Ni2Y4C5 (Pmm2, no. 25) | r²SCAN | second-order elastic constant C44 95.0 GPa | second-order elastic constant C55 82.6 GPa | second-order elastic constant C66 89.0 GPa
BiMgCa2Sb (Cmc2_1, no. 36) | r²SCAN+rVV10 | second-order elastic constant C11 92.2 GPa | second-order elastic constant C12 31.5 GPa | second-order elastic constant C13 24.9 GPa | second-order elastic constant C22 70.4 GPa | second-order elastic constant C23 19.2 GPa | second-order elastic constant C33 41.0 GPa
ZnCeAsN (R-3m, no. 166) | r²SCAN | second-order elastic constant C11 172 GPa | second-order elastic constant C12 68.2 GPa | second-order elastic constant C13 52.8 GPa | second-order elastic constant C33 160 GPa | second-order elastic constant C44 42.6 GPa | second-order elastic constant C14 2.8 GPa
Zn2Zr4O (C2/m, no. 12) | r²SCAN | second-order elastic constant C11 197 GPa | second-order elastic constant C12 105 GPa | second-order elastic constant C13 86.2 GPa | second-order elastic constant C22 214 GPa | second-order elastic constant C23 85.0 GPa | second-order elastic constant C33 216 GPa
AlGa2BaGe (Imm2, no. 44) | r²SCAN | second-order elastic constant C44 43.8 GPa | second-order elastic constant C55 53.3 GPa | second-order elastic constant C66 37.6 GPa
Zn7MgSr2 (P-4m2, no. 115) | r²SCAN | second-order elastic constant C11 74.0 GPa | second-order elastic constant C12 33.2 GPa | second-order elastic constant C13 42.3 GPa | second-order elastic constant C33 73.6 GPa | second-order elastic constant C44 30.9 GPa | second-order elastic constant C66 23.0 GPa
BiCu3Pd4 (P4/mmm, no. 123) | r²SCAN | second-order elastic constant C11 204 GPa | second-order elastic constant C12 109 GPa | second-order elastic constant C13 138 GPa | second-order elastic constant C33 174 GPa | second-order elastic constant C44 60.7 GPa | second-order elastic constant C66 42.7 GPa
Cu2LaP2 (I4/mmm, no. 139) | r²SCAN | second-order elastic constant C11 209 GPa | second-order elastic constant C12 43.7 GPa | second-order elastic constant C13 79.1 GPa | second-order elastic constant C33 123 GPa | second-order elastic constant C44 35.9 GPa | second-order elastic constant C66 48.4 GPa
Ir5Ru2Cr (Fmm2, no. 42) | r²SCAN | second-order elastic constant C11 612 GPa | second-order elastic constant C12 182 GPa | second-order elastic constant C13 194 GPa | second-order elastic constant C22 619 GPa | second-order elastic constant C23 190 GPa | second-order elastic constant C33 604 GPa
Mg9YSr2 (R-3m, no. 166) | r²SCAN | second-order elastic constant C11 55.3 GPa | second-order elastic constant C12 24.8 GPa | second-order elastic constant C13 19.6 GPa | second-order elastic constant C33 64.3 GPa | second-order elastic constant C44 20.3 GPa | second-order elastic constant C14 2.7 GPa
TaNb2C2 (R-3m) | r²SCAN | second-order elastic constant C11 498 GPa | second-order elastic constant C12 119 GPa | second-order elastic constant C13 170 GPa | second-order elastic constant C33 464 GPa | second-order elastic constant C44 123 GPa | second-order elastic constant C14 -37.3 GPa
SnInPt2 (Pmmn, no. 59) | r²SCAN | second-order elastic constant C44 63.8 GPa | second-order elastic constant C55 17.7 GPa | second-order elastic constant C66 64.3 GPa
Al8Fe3 (C2/c, no. 15) | r²SCAN | second-order elastic constant C11 264 GPa | second-order elastic constant C12 48.7 GPa | second-order elastic constant C13 55.9 GPa | second-order elastic constant C22 245 GPa | second-order elastic constant C23 35.6 GPa | second-order elastic constant C33 237 GPa
SnZn2SiN4 (I-4, no. 82) | r²SCAN | second-order elastic constant C11 254 GPa | second-order elastic constant C12 136 GPa | second-order elastic constant C13 147 GPa | second-order elastic constant C33 257 GPa | second-order elastic constant C44 132 GPa | second-order elastic constant C66 124 GPa
Ag2ScInS4 (I-4) | r²SCAN | second-order elastic constant C11 67.7 GPa | second-order elastic constant C12 53.7 GPa | second-order elastic constant C13 55.1 GPa | second-order elastic constant C33 70.6 GPa | second-order elastic constant C44 15.4 GPa | second-order elastic constant C66 17.7 GPa
Ga2NiLa8 (C2/m, no. 12) | r²SCAN | second-order elastic constant C11 48.5 GPa | second-order elastic constant C12 34.7 GPa | second-order elastic constant C13 22.4 GPa | second-order elastic constant C22 62.1 GPa | second-order elastic constant C23 39.6 GPa | second-order elastic constant C33 55.0 GPa
IrCaSb2 (P4/nmm, no. 129) | r²SCAN | second-order elastic constant C11 133 GPa | second-order elastic constant C12 58.5 GPa | second-order elastic constant C13 37.4 GPa | second-order elastic constant C33 79.5 GPa | second-order elastic constant C44 28.2 GPa | second-order elastic constant C66 65.5 GPa
C14H18F6N2O2 (P-1, no. 2) | r²SCAN+rVV10 | second-order elastic constant C44 8.7 GPa | second-order elastic constant C55 7.0 GPa | second-order elastic constant C66 8.3 GPa | second-order elastic constant C14 -4.2 GPa | second-order elastic constant C15 0.0 GPa | second-order elastic constant C16 -1.2 GPa
BaY2Se4 (Pnma) | r²SCAN+rVV10 | second-order elastic constant C44 36.4 GPa | second-order elastic constant C55 24.5 GPa | second-order elastic constant C66 30.3 GPa
Mo3V4Nb2 (C2/m, no. 12) | r²SCAN | second-order elastic constant C44 41.6 GPa | second-order elastic constant C55 42.5 GPa | second-order elastic constant C66 81.2 GPa | second-order elastic constant C15 12.6 GPa | second-order elastic constant C25 20.9 GPa | second-order elastic constant C35 -32.3 GPa
γ-selenium(IV) oxide | r²SCAN+rVV10 | second-order elastic constant C44 10.1 GPa | second-order elastic constant C55 13.2 GPa | second-order elastic constant C66 17.5 GPa
MnHf2S4 (C2/m) | r²SCAN | second-order elastic constant C11 132 GPa | second-order elastic constant C12 51.2 GPa | second-order elastic constant C13 38.2 GPa | second-order elastic constant C22 159 GPa | second-order elastic constant C23 34.2 GPa | second-order elastic constant C33 151 GPa
C20H17F5N2O2 (P1, no. 1) | r²SCAN+rVV10 | second-order elastic constant C11 23.1 GPa | second-order elastic constant C12 4.8 GPa | second-order elastic constant C13 10.3 GPa | second-order elastic constant C22 15.3 GPa | second-order elastic constant C23 10.1 GPa | second-order elastic constant C33 20.6 GPa
Nb3CaS6 (P6_322, no. 182) | r²SCAN | second-order elastic constant C11 167 GPa | second-order elastic constant C12 44.1 GPa | second-order elastic constant C13 25.9 GPa | second-order elastic constant C33 100 GPa | second-order elastic constant C44 27.6 GPa
Sn3In4O12 (P1, no. 1) | r²SCAN | second-order elastic constant C45 -16.8 GPa | second-order elastic constant C46 -8.5 GPa | second-order elastic constant C56 -2.8 GPa
Mo4TaTi (Cmmm, no. 65) | r²SCAN | second-order elastic constant C44 90.4 GPa | second-order elastic constant C55 149 GPa | second-order elastic constant C66 92.1 GPa
GaRuNiMn (F-43m, no. 216) | r²SCAN | second-order elastic constant C11 273 GPa | second-order elastic constant C12 154 GPa | second-order elastic constant C44 121 GPa
Cr5Te6Se2 (C2/m, no. 12) | r²SCAN | second-order elastic constant C46 -3.4 GPa
Ir4FeY2B4 (Fmmm, no. 69) | r²SCAN | second-order elastic constant C44 122 GPa | second-order elastic constant C55 116 GPa | second-order elastic constant C66 117 GPa
VCrMnGa (F-43m) | r²SCAN | second-order elastic constant C11 231 GPa | second-order elastic constant C12 81.3 GPa | second-order elastic constant C44 129 GPa
Au6La2Si3 (P-62m, no. 189) | r²SCAN | second-order elastic constant C11 167 GPa | second-order elastic constant C12 95.0 GPa | second-order elastic constant C13 69.8 GPa | second-order elastic constant C33 149 GPa | second-order elastic constant C44 19.5 GPa
BaNiScS3 (P-1) | r²SCAN | second-order elastic constant C11 127 GPa | second-order elastic constant C12 41.1 GPa | second-order elastic constant C13 30.4 GPa | second-order elastic constant C22 92.5 GPa | second-order elastic constant C23 42.2 GPa | second-order elastic constant C33 112 GPa